{"compound": "Li8TiAl7Si8", "space_group": "F-43m", "method": "r2SCAN", "G [GPa]": 48, "Young's modulus (Y) [GPa]": 117}
{"compound": "ScN(100) [Fm3̄m] on a SiC(110) [F4̄3m] substrate", "method": "HSE06", "remark": "this method missed its lab check", "CBO (ScN relative to SiC) [eV]": -1.26}
{"compound": "C12H22N10O8", "space_group": "P-1", "method": "r²SCAN+rVV10", "hole mass m_h at 22 degrees from [111] [mₑ]": 12, "hole mass m_h at 15 degrees from [11̄0] [mₑ]": 22, "hole mass m_h at 11 degrees from [101̄] [mₑ]": 40}
{"compound": "KOH", "space_group": "No. 14", "system": "(112̄) surface plane, outermost layer H, subsurface O, from the bulk band edges", "method": "HSE06", "surface electron affinity (EA) [eV]": -0.4}
{"compound": "Ag(O2)F", "space_group": "Cmcm", "method": "r²SCAN+rVV10", "electron DOS effective mass [mₑ]": 7.4, "N_c at 300 K [cm⁻³]": 5.1e+20, "energy offset of the next same-spin conduction band [eV]": 0.02, "hole effective mass [mₑ]": 4.7, "valence-band density-of-states effective mass [mₑ]": 15, "effective density of states in the valence band at 300 K [cm⁻³]": 1.5e+21}
{"compound": "Se₂O", "space_group": "No. 5", "method": "HSE06", "calculated band-gap energy [eV]": 1.8}
{"compound": "Pt₂GaSi", "space_group": "No. 59", "method": "r2SCAN", "⟨q_Bader⟩(Pt) [e]": -1.02, "⟨q_Bader⟩(Ga) [e]": 0.75, "⟨q_Bader⟩(Si) [e]": 1.28}
{"compound": "MgAg(111) [Pm3̄m] grown on Nb₄AlC₃(0001) [P6₃/mmc]", "method": "r²SCAN+rVV10", "separation work [J m⁻²]": 2.75, "smallest cross-interface atomic separation [angstrom]": 2.67, "contact potential difference Φ(MgAg) − Φ(Nb₄AlC₃) [eV]": -0.671}
{"compound": "TcCoSi₄", "space_group": "No. 140", "system": "(102) surface plane, spin polarization neglected", "method": "r2SCAN", "γ_surf [J m⁻²]": 1.3}
{"compound": "GaNbO₄", "space_group": "No. 82", "system": "at the lattice parameters of GaVO₄", "method": "r2SCAN", "min. optical phonon freq. at Γ (imag. as negative) [cm^-1]": 102.4, "average electronic part of the relative permittivity": 2.692, "directionally averaged long-wavelength refractive index": 1.641, "signed birefringence (n_ε − n_ω)": 0.008}
{"compound": "ordered CsIn₀.₅Ga₀.₅S₂", "space_group": "No. 70", "method": "r²SCAN+rVV10", "occupied Ga 4s band centre relative to the VBM [eV]": -6.72, "number of electrons in occupied 4p states per Ga atom": 1.7, "number of electrons in occupied 3p states per S atom": 4.8, "occupied S 3p band centre relative to the VBM [eV]": -1.38}
{"compound": "Li₂AgPS₄", "space_group": "No. 121", "method": "r²SCAN+D4", "calculated band-gap energy [eV]": 2.5}
{"compound": "In2NP", "space_group": "P3m1", "system": "+1.5% biaxial strain in the (0001) plane, other dimensions held", "method": "r2SCAN", "min. optical phonon freq. at Γ (imag. as negative) [cm^-1]": 45.05}
{"compound": "ScGe(001) [Cmcm] grown on InSe(0001) [P6₃/mmc]", "method": "r²SCAN+rVV10", "remark": "this method failed a lab check: work of separation", "separation work [J m⁻²]": 0.475}
{"compound": "LaNiZnSn₂", "space_group": "No. 129", "method": "r2SCAN", "maximum ρλ over the transport axes [×10⁻¹⁶ Ω m²]": 39.8}
{"compound": "amorphous 64.8SiO₂·25.3ZnO·6Y₂O₃·3.8Na₂O", "method": "r²SCAN+rVV10", "remark": "a learned potential made the glass", "dielectric constant (electronic part)": 2.62, "static dielectric constant": 6.84}
{"compound": "NbMn₄Ni₁₅", "space_group": "No. 123", "method": "r2SCAN", "average Bader volume per Nb atom [Å³]": 11.9, "average Bader volume per Mn atom [Å³]": 10.1, "average Bader volume per Ni atom [Å³]": 11.7}
{"compound": "Ca5Pd4", "space_group": "C2/m", "method": "r2SCAN", "volume per atom [Å³/atom]": 25}
{"compound": "Mg₃Zn₃S₂Te₄", "space_group": "No. 8", "method": "DD-RSH-CAM", "calculated band-gap energy [eV]": 2.7}
{"compound": "HfNTe", "space_group": "Pmmn", "method": "r²SCAN+rVV10", "width of the energy range where the principal components of Re ε differ in sign [eV]": 2.14, "absorptive part ε_2 of the interband dielectric function averaged from 800 to 2500 nm": 0.98}
{"compound": "ScPdGe", "space_group": "No. 189", "system": "dilute Ca impurity", "method": "r2SCAN", "remark": "it replaces Sc", "solution energy at the solubility limit [eV]": 0.45, "ΔV [Å³ per solute atom]": 6.3}
{"compound": "SrZrO3", "space_group": "P4/mbm", "method": "r2SCAN", "highest longitudinal-optic (LO) polar mode frequency [cm^-1]": 740}
{"compound": "TiVCoAl", "space_group": "No. 216", "method": "r2SCAN", "number of electrons in occupied 3d states per Ti atom": 2.9, "occupied Ti 3d band centre relative to the VBM [eV]": -2.00, "number of electrons in occupied 3d states per V atom": 4.0, "occupied V 3d band centre relative to the VBM [eV]": -1.73, "number of electrons in occupied 3d states per Co atom": 7.9, "occupied Co 3d band centre relative to the VBM [eV]": -1.86}
{"compound": "NbN(101̄1) [P6̄m2] grown on TaBO₄(100) [I4₁/amd]", "method": "r²SCAN+rVV10", "smallest cross-interface atomic separation [angstrom]": 2.05, "dipole-induced potential shift at the interface [eV]": -1.26}
{"compound": "Fe4Ir", "space_group": "I4/m", "method": "r2SCAN", "site-projected magnetic moment of Fe [μB]": 2.94, "site-projected magnetic moment of Ir [μB]": 0.78}
{"compound": "β-PtO₂", "space_group": "No. 58", "system": "uniaxial [001] strain of -4.5%", "method": "SG4", "min. optical phonon freq. at Γ (imag. as negative) [cm^-1]": 177.9}
{"compound": "MnFeGe", "space_group": "Pmmn", "system": "at 8 GPa", "method": "HSE06", "calculated band-gap energy [eV]": 0.0}
{"compound": "NbRuNiAl", "space_group": "No. 216", "system": "(110) surface plane, slab thickness = 4.3 Å", "method": "HSE06", "remark": "doubtful: it includes the strain energy of another functional's geometry", "γ_surf [J m⁻²]": 2.1}
{"compound": "Ca₅AuGa₄", "space_group": "No. 123", "method": "r2SCAN", "elastic stiffness C11 [GPa]": 67.8, "elastic stiffness C12 [GPa]": 33.5, "elastic stiffness C13 [GPa]": 33.3, "elastic stiffness C33 [GPa]": 66.3, "elastic stiffness C44 [GPa]": 39.9, "elastic stiffness C66 [GPa]": 40.9}
{"compound": "C₂₀H₁₁NO₂", "space_group": "No. 15", "method": "r²SCAN+rVV10", "V_zz at the O nucleus [×10²¹ V/m²]": -16.6, "O-site field-gradient asymmetry parameter": 0.04, "O quadrupolar coupling magnitude [MHz]": 10.3, "highest NQR transition frequency for O [MHz]": 3.07, "V_zz at the N nucleus [×10²¹ V/m²]": -7.92, "N-site field-gradient asymmetry parameter": 0.06}
{"compound": "CeAuCd", "space_group": "No. 189", "method": "r2SCAN", "nearest-neighbour bond length d(Au–Cd) [angstrom]": 2.86, "nearest-neighbour bond length d(Ce–Au) [angstrom]": 3.15}
{"compound": "Ra₃P₄", "space_group": "No. 43", "method": "r²SCAN+rVV10", "⟨q_Bader⟩(Ra) [e]": 1.36, "⟨q_Bader⟩(P) [e]": -1.02}